Computed values

- Pd15Sn4Sb (space group P4/mmm): r2SCAN Pd 4d orbital occupancy per atom 9.4, occupied Pd 4d band centre relative to E_F -3.06 eV, Sn 5s orbital occupancy per atom 1.4, occupied Sn 5s band centre relative to E_F -7.84 eV, Sn 5p orbital occupancy per atom 2.4, occupied Sn 5p band centre relative to E_F -4.52 eV